DFT results

| Compound | Symmetry | Method | Result |
|---|---|---|---|
| CaC12 | P6/mmm | r2SCAN+rVV10 | energy of formation -0.03 eV per atom |
| ZnGaSnSb3 | Imm2 | r2SCAN | transmittance of daylight through a film 10 nm thick 32 %; plasmonic quality −ε1/ε2 at 633 nm 0.00; reflectance at 633 nm 41 %; contrast of the reflectance between polarisations at 633 nm 4 points; mean ε2 of the transitions between bands from 800 to 2500 nm 7.0; mean absorption of a small sphere in water from 700 to 1350 nm 2.62 μm² per μm³ |